Computed values

## molybdenum triselenide (Im-3)
GFN1-xTB (tight binding) results
conventional cell volume (Z = 8): 682.0 Å³

## EuZn(OH)4·H2O (P-1)
DFT-r2SCAN results
conventional cell volume: 257.7 Å³
number of formula units Z: 2
volume per atom: 9.910 Å³

## FeMnGe (Pnma)
DFT-r2SCAN results
conventional cell volume (Z = 4): 159.8 Å³

## PdCsF5 (P21)
r2SCAN+rVV10 results
conventional cell volume: 234.5 Å³
number of formula units Z: 2
volume per atom: 16.75 Å³

## CdBeS2 (I-42d)
r2SCAN+rVV10 results
conventional cell volume: 301.4 Å³
number of formula units Z: 4
volume per atom: 18.84 Å³

## AuMgSb (F-43m)
DFT (LDA) results
conventional cell volume: 260.9 Å³
number of formula units Z: 4

## TiTaCu2 (P-6m2)
EAM (force field) results
conventional cell volume (4 atoms): 58.64 Å³
volume per atom: 14.66 Å³

## rock-salt scandium nitride
rev-vdW-DF2 results
conventional cell volume: 90.86 Å³
number of formula units Z: 4

## HfPbSe3 (Amm2)
DFT-PBEsol results
conventional cell volume (10 atoms): 282.2 Å³

## Al2Ir (Fm-3m)
DFT-PBEsol results
conventional cell volume (Z = 4): 199.7 Å³

## Cd2Co6Th3Y8 (Cm)
DFT-r2SCAN results
conventional cell volume (38 atoms): 915.0 Å³
volume per atom: 24.08 Å³

## GaB2P3 (P3m1)
PET-MAD-S 1.6 (machine-learned potential) results
conventional cell volume (6 atoms): 85.51 Å³
volume per atom: 14.25 Å³

## silver (Fm-3m)
DFT-PBEsol results
conventional cell volume: 66.56 Å³
number of atoms in the cell: 4

## MnGa2F6 (C2/c)
r2SCAN+U results
conventional cell volume: 537.5 Å³
number of formula units Z: 4

## Na2RbCsI4 (P2/m)
r2SCAN+rVV10 results
conventional cell volume: 333.8 Å³
number of formula units Z: 1

## SnIn4Se8 (R3m)
r2SCANh results
conventional cell volume (hexagonal axes, 39 atoms): 1059 Å³